Calculated properties

Formula & Symmetry & Case & Theory & Remark & Result \\
\hline
Sc$_{2}$RuAl & P4/mmm & - & r²SCAN & - & 3d orbital population per Sc atom (occupied states) 1.8; E$_{F}$-referenced center of mass of the occupied Sc 3d partial DOS -1.79 eV; 4d orbital population per Ru atom (occupied states) 7.5; E$_{F}$-referenced center of mass of the occupied Ru 4d partial DOS -1.88 eV; 3p orbital population per Al atom (occupied states) 2.5; E$_{F}$-referenced center of mass of the occupied Al 3p partial DOS -2.21 eV \\
NiRh2PtAl4 & R-3m & - & r²SCAN & - & nearest-neighbour bond length d(Ni–Al) 2.50 angstrom; nearest-neighbour bond length d(Rh–Al) 2.53 angstrom; nearest-neighbour bond length d(Pt–Al) 2.61 angstrom \\
SrCuScSe3 & P21/m & - & r2SCAN with spin–orbit coupling & The undoped crystal's own electrons and holes change the coefficient by 10 μV/K or more up to 10¹⁸ per cm³ at 600 K and up to 10¹⁹ at 900 K, and the second set's often at heavier doping and lower temperature too. Those values, of which some even have their sign reversed, hang on the gap, and on giving electrons and holes the same relaxation time. r2SCAN usually makes a gap too narrow. HSE06 gives these bands a gap of 1.27 eV & Seebeck coefficient S (undoped, DOS scattering, 300 K) -585 μV K⁻¹; Seebeck coefficient S (undoped, DOS scattering, 600 K) -389 μV K⁻¹; Seebeck coefficient S (undoped, DOS scattering, 900 K) -283 μV K⁻¹ \\
Rb$_{2}$SiTeSeS & C2/m & - & r2SCAN+rVV10 shifted to the HSE06 gap & - & RI (long-wavelength limit) 2.01; high-frequency dielectric constant ε$_{∞}$ 4.04; refractive index at 589 nm 2.10; long-wavelength birefringence 0.201; optical anisotropy Δn (589 nm) 0.256; Abbe number 16 \\
TaMoSb & P4/nmm & - & r2SCAN+rVV10 & - & bare Drude plasma energy 2.98 eV; minimum Drude plasma frequency over polarization directions 2.40 eV; energy of the lowest plasmon mode 20.42 eV; absorptance averaged over the solar spectrum in the opaque limit 44 %; luminous transmittance T$_{lum}$ for a 10 nm thin film 17 %; spectral extent of optical hyperbolicity 0.00 eV \\
Cu2GeTe3 & Cm & - & SCAN & - & electronic density of states near the Fermi level (within about 0.4 eV) 0.207 states/eV per atom \\
Sr2AlNbO6 & Fm-3m & In substituting for Sr, 1 in 8 & r2SCAN+D3(BJ) & - & substitution energy 6.20 eV \\
ZrVZn & Imm2 & - & r²SCAN & - & net magnetic moment μ 0.00 μB per atom \\